Computed values

According to PBE, MoGeSi in No. 65 has a unit cell volume (12 atoms) of 173.7 Å³.

At the PET-OMat-S (machine-learned potential) level, alpha-MnAs in P63/mmc shows a unit cell volume of 63.26 Å³, a number of atoms in the cell of 4 and a volume per atom of 15.81 Å³.